r2SCAN+rVV10 gives C$_{26}$H$_{22}$N$_4$O$_{10}$Zn$_2$ (P$\bar{1}$) an elastic constant (C44) of 11.9 GPa, an elastic constant (C55) of 14.5 GPa, an elastic constant (C66) of 9.9 GPa, an elastic constant (C14) of 1.4 GPa, an elastic constant (C15) of 3.3 GPa and an elastic constant (C16) of -2.1 GPa. r2SCAN+rVV10 gives CaSnS$_2$F (P4/nmm) an elastic constant (C11) of 140 GPa, an elastic constant (C12) of 43.7 GPa, an elastic constant (C13) of 34.1 GPa, an elastic constant (C33) of 59.1 GPa, an elastic constant (C44) of 19.4 GPa and an elastic constant (C66) of 44.6 GPa. r2SCAN meta-GGA predicts that La$_3$Pt$_2$Ge$_3$ (Cmcm) has an elastic constant (C44) of 44.9 GPa, an elastic constant (C55) of 46.2 GPa and an elastic constant (C66) of 36.1 GPa. r2SCAN meta-GGA predicts that CuRuO$_3$F (P$\bar{1}$) has an elastic constant (C44) of 51.0 GPa, an elastic constant (C55) of 40.2 GPa, an elastic constant (C66) of 59.2 GPa, an elastic constant (C14) of -2.5 GPa, an elastic constant (C15) of 2.6 GPa and an elastic constant (C16) of -24.0 GPa. r2SCAN meta-GGA predicts that Ga$_2$Al$_2$GeO$_8$ (C2/m) has an elastic constant (C46) of -2.2 GPa. r2SCAN meta-GGA gives MgIn (Pmma) an elastic constant (C11) of 64.0 GPa, an elastic constant (C12) of 32.4 GPa, an elastic constant (C13) of 36.4 GPa, an elastic constant (C22) of 66.6 GPa, an elastic constant (C23) of 36.1 GPa and an elastic constant (C33) of 70.0 GPa. r2SCAN meta-GGA predicts that Fe3NiN (Pm-3m) has an elastic constant (C11) of 310 GPa, an elastic constant (C12) of 152 GPa and an elastic constant (C44) of 43.2 GPa. r2SCAN meta-GGA predicts that BaHfRuO6 (P312) has an elastic constant (C11) of 178 GPa, an elastic constant (C12) of 107 GPa, an elastic constant (C13) of 52.4 GPa, an elastic constant (C33) of 89.1 GPa, an elastic constant (C44) of 27.2 GPa and an elastic constant (C15) of -17.9 GPa. r2SCAN meta-GGA gives CuBSeS (Cc) an elastic constant (C11) of 206 GPa, an elastic constant (C12) of 42.3 GPa, an elastic constant (C13) of 84.2 GPa, an elastic constant (C22) of 202 GPa, an elastic constant (C23) of 84.7 GPa and an elastic constant (C33) of 157 GPa. r2SCAN meta-GGA gives NiCu$_3$ (Pm$\bar{3}$m) an elastic constant (C11) of 216 GPa, an elastic constant (C12) of 161 GPa and an elastic constant (C44) of 95.8 GPa. r2SCAN meta-GGA gives RbCrUO6(NO3) (P21/c) an elastic constant (C11) of 22.8 GPa, an elastic constant (C12) of 15.9 GPa, an elastic constant (C13) of 18.9 GPa, an elastic constant (C22) of 36.4 GPa, an elastic constant (C23) of 11.6 GPa and an elastic constant (C33) of 45.4 GPa. r2SCAN meta-GGA gives CuZn$_3$InS$_5$ (P1) an elastic constant (C24) of -0.2 GPa, an elastic constant (C25) of 0.0 GPa, an elastic constant (C26) of 0.2 GPa, an elastic constant (C34) of -0.1 GPa, an elastic constant (C35) of 0.1 GPa and an elastic constant (C36) of -0.1 GPa. r2SCAN+U predicts that NiMn$_2$(PO$_4$)$_3$ (C2) (remark: elastically unstable) has an elastic constant (C44) of 33.2 GPa, an elastic constant (C55) of 67.6 GPa, an elastic constant (C66) of 15.6 GPa, an elastic constant (C15) of 9.7 GPa, an elastic constant (C25) of 5.0 GPa and an elastic constant (C35) of 22.5 GPa. r2SCAN meta-GGA gives LaNi$_4$B$_4$ (P4$_2$/n) an elastic constant (C16) of 29.6 GPa. r2SCAN meta-GGA predicts that RbNbTeO$_6$ (Imma) has an elastic constant (C44) of 101 GPa, an elastic constant (C55) of 101 GPa and an elastic constant (C66) of 78.0 GPa. r2SCAN meta-GGA gives Nd$_2$Fe$_2$Si$_2$C (C2/m) an elastic constant (C11) of 203 GPa, an elastic constant (C12) of 33.7 GPa, an elastic constant (C13) of 29.7 GPa, an elastic constant (C22) of 220 GPa, an elastic constant (C23) of 72.2 GPa and an elastic constant (C33) of 162 GPa. r2SCAN meta-GGA predicts that LiGdSe$_2$ (R$\bar{3}$m) has an elastic constant (C11) of 95.4 GPa, an elastic constant (C12) of 27.2 GPa, an elastic constant (C13) of 20.5 GPa, an elastic constant (C33) of 65.5 GPa, an elastic constant (C44) of 17.8 GPa and an elastic constant (C14) of -3.7 GPa. r2SCAN meta-GGA gives LaS$_2$ (Pnma) an elastic constant (C11) of 132 GPa, an elastic constant (C12) of 41.4 GPa, an elastic constant (C13) of 37.6 GPa, an elastic constant (C22) of 145 GPa, an elastic constant (C23) of 47.1 GPa and an elastic constant (C33) of 116 GPa. r2SCAN meta-GGA predicts that Y5Pd2Al4 (Pbam) has an elastic constant (C44) of 47.4 GPa, an elastic constant (C55) of 59.3 GPa and an elastic constant (C66) of 40.5 GPa. r2SCAN+U predicts that Cs$_2$KV$_3$F$_{12}$ (P$\bar{1}$) has an elastic constant (C24) of -3.5 GPa, an elastic constant (C25) of -2.6 GPa, an elastic constant (C26) of 11.3 GPa, an elastic constant (C34) of -9.2 GPa, an elastic constant (C35) of 12.2 GPa and an elastic constant (C36) of 0.3 GPa. r2SCAN meta-GGA predicts that CsNa3Li12Ge4O16 (I4/m) has an elastic constant (C11) of 106 GPa, an elastic constant (C12) of 51.8 GPa, an elastic constant (C13) of 50.4 GPa, an elastic constant (C33) of 129 GPa, an elastic constant (C44) of 39.1 GPa and an elastic constant (C66) of 46.8 GPa. r2SCAN+rVV10 predicts that PtIr$_2$Te$_6$ (C2/m) has an elastic constant (C11) of 195 GPa, an elastic constant (C12) of 70.2 GPa, an elastic constant (C13) of 77.6 GPa, an elastic constant (C22) of 175 GPa, an elastic constant (C23) of 57.7 GPa and an elastic constant (C33) of 98.2 GPa. r2SCAN meta-GGA gives Sc$_3$Mg$_2$Ag$_3$ (Immm) an elastic constant (C44) of 12.4 GPa, an elastic constant (C55) of 50.7 GPa and an elastic constant (C66) of 44.0 GPa. r2SCAN meta-GGA predicts that NiPt$_4$Zn$_3$ (I4/mmm) has an elastic constant (C11) of 290 GPa, an elastic constant (C12) of 160 GPa, an elastic constant (C13) of 177 GPa, an elastic constant (C33) of 240 GPa, an elastic constant (C44) of 93.5 GPa and an elastic constant (C66) of 109 GPa. r2SCAN meta-GGA predicts that AgSe (C2/c) has an elastic constant (C44) of 10.5 GPa, an elastic constant (C55) of 30.5 GPa, an elastic constant (C66) of 13.6 GPa, an elastic constant (C15) of -30.7 GPa, an elastic constant (C25) of -7.8 GPa and an elastic constant (C35) of -28.5 GPa. r2SCAN meta-GGA gives BaZnGa$_2$Ge (Imm2) an elastic constant (C11) of 95.2 GPa, an elastic constant (C12) of 33.0 GPa, an elastic constant (C13) of 37.2 GPa, an elastic constant (C22) of 97.9 GPa, an elastic constant (C23) of 37.5 GPa and an elastic constant (C33) of 94.9 GPa. r2SCAN meta-GGA predicts that LaPdF6 (P-1) has an elastic constant (C44) of 54.6 GPa, an elastic constant (C55) of 39.1 GPa, an elastic constant (C66) of 29.7 GPa, an elastic constant (C14) of -23.5 GPa, an elastic constant (C15) of 11.5 GPa and an elastic constant (C16) of -7.1 GPa. r2SCAN meta-GGA gives Y$_6$PdZn$_5$ (Immm) an elastic constant (C44) of 40.5 GPa, an elastic constant (C55) of 26.5 GPa and an elastic constant (C66) of 43.9 GPa. r2SCAN+rVV10 predicts that BaEr2Te4 (Pnma) has an elastic constant (C44) of 29.7 GPa, an elastic constant (C55) of 19.7 GPa and an elastic constant (C66) of 24.5 GPa. r2SCAN meta-GGA gives Ca$_2$ScRhO$_6$ (P2$_1$/c) an elastic constant (C46) of 1.3 GPa. r2SCAN meta-GGA predicts that Cu$_2$SbAs (Amm2) has an elastic constant (C44) of 22.5 GPa, an elastic constant (C55) of 32.4 GPa and an elastic constant (C66) of 20.2 GPa. r2SCAN meta-GGA predicts that CaY$_{15}$O$_{24}$ (C2) has an elastic constant (C44) of 67.2 GPa, an elastic constant (C55) of 44.4 GPa, an elastic constant (C66) of 66.2 GPa, an elastic constant (C15) of 0.4 GPa, an elastic constant (C25) of -1.8 GPa and an elastic constant (C35) of 2.8 GPa.